Calculated properties

[EV93] LiMgSb (P63mc, #186): mean electronic relative permittivity = 10.17, long-wavelength refractive index (mean over directions) = 3.189
[PBEsol] AgHgPSe4 (Pc, #7) (remark: doubtful): mean electronic relative permittivity = 11.08, long-wavelength refractive index (mean over directions) = 3.329